Pm-3m BaNbO3(100) on Fm-3m NaF(100); r²SCAN+rVV10 with HSE06 band edges (remark: this method failed a lab check: a barrier's change between two metals on one substrate); electron barrier height 1.78 eV; hole barrier height 7.06 eV
PtIn2/ZnO(0001) stack; r²SCAN with HSE06 band edges (remark: this method failed its lab check); electron barrier height -0.47 eV; hole barrier height 2.97 eV
Zr3Fe/ZnO(0001) stack; r²SCAN with HSE06 band edges (remark: this method failed its lab check); electron barrier height -0.66 eV; hole barrier height 3.16 eV
Pb(111) on LaAlO3(10−10); r²SCAN+rVV10 with HSE06 band edges; electron barrier height 1.48 eV
Pd(111) on quartz-structured GeO2(0001); r²SCAN+rVV10 with HSE06 band edges; electron barrier height 0.674 eV
Cmce Ga(001) on C2/c ZrMo2O8(20-1); r²SCAN+rVV10 with HSE06 band edges (remark: this method failed a lab check: a barrier's change between two metals on one substrate); electron barrier height 0.422 eV; hole barrier height 3.91 eV
Rh(001) on LiF(001) (rock salt structure); r²SCAN+rVV10 with HSE06 band edges; electron barrier height 6.81 eV
Sc/β-Ga2O3(010) stack; r²SCAN with HSE06 band edges (remark: this method failed its lab check); electron barrier height 0.03 eV; hole barrier height 4.16 eV